DFT results

- SrCaNBr in P-3m1: r2SCAN+rVV10+SOC conventional cell volume 176.4 Å³, number of formula units Z 2
- Cr₂TiO₅ in Cmcm, #63: DFT-r2SCAN conventional cell volume 351.4 Å³, number of formula units Z 4
- Ca₂LuNbO₆ in P2₁/c, #14: DFT-r2SCAN conventional cell volume (20 atoms) 255.6 Å³
- ordered Ga₀.₂Al₀.₈N in I4/m, #87: PET-MAD-S 1.6 (machine-learned potential) conventional cell volume 169.6 Å³, number of atoms in the cell 20
- gold monoiodide in P4₂/ncm, #138: PET-OMAD-S+D3(BJ) (machine-learned potential) conventional cell volume 222.6 Å³, number of atoms in the cell 8
- La₂ScInO₆ in P2₁/c, #14: DFT-PBE conventional cell volume (Z = 2) 279.7 Å³
- Ta₂Si₃C₂Ge₃ in R3m, #160: PET-OMat-S (machine-learned potential) conventional cell volume (hexagonal axes) 486.8 Å³, number of atoms in the cell 30
- Fe₂CoCuBe₄ in P4/mmm, #123: DFT-r2SCAN conventional cell volume (Z = 1) 74.32 Å³
- C14 HfAl₂ in P6₃/mmc, #194: LAK conventional cell volume (12 atoms) 208.2 Å³
- LiCl in I4/mmm: DFT (LDA) conventional cell volume 147.5 Å³, number of formula units Z 4, volume per atom 18.44 Å³
- SrCuTeO6 in P-31c: PET-OMat-S (machine-learned potential) conventional cell volume (18 atoms) 252.3 Å³
- Mg2ZnCd2O5 in Imm2: DFT-HSE06 conventional cell volume 269.2 Å³, number of formula units Z 2, volume per atom 13.46 Å³
- silver difluoride in P4₁2₁2, #92: DFT-HSE06 conventional cell volume (12 atoms) 179.8 Å³
- SnPbGe₂CSi₃ in Pm, #6: optB88-vdW conventional cell volume 182.2 Å³, number of formula units Z 1
- V₅Ge in Cmmm, #65: DFT-r2SCAN conventional cell volume 159.8 Å³, number of atoms in the cell 12
- NbPd8 in I4/mmm: DFT-PBEsol conventional cell volume (Z = 2) 264.8 Å³
- Ge2BiSb3Te8 in Cm: DFT (LDA) conventional cell volume 813.8 Å³, number of formula units Z 2
- Cd₃PbS₄ in Pm-3m, #221: r2SCAN+rVV10 conventional cell volume 172.9 Å³, number of atoms in the cell 8, volume per atom 21.62 Å³
- Mo3SnS6Se2 in P3m1: PBE+D3(BJ) conventional cell volume 227.1 Å³, number of atoms in the cell 12, volume per atom 18.92 Å³
- rhombohedral calcium monouranate: DFT-r2SCAN conventional cell volume (hexagonal axes, Z = 3) 229.0 Å³
- AgH4C2N3S2 in P21/c: DFT (LDA) conventional cell volume (48 atoms) 569.1 Å³
- Sr₂GaSbO₆ in I4/m, #87: DFT-PBEsol conventional cell volume 244.6 Å³, number of atoms in the cell 20, volume per atom 12.23 Å³
- CsRbSe₅ in P2₁2₁2₁, #19: r2SCAN+rVV10 conventional cell volume (Z = 4) 914.2 Å³
- SrLaPd₆Au₄ in Immm, #71: WC conventional cell volume (24 atoms) 458.8 Å³, volume per atom 19.12 Å³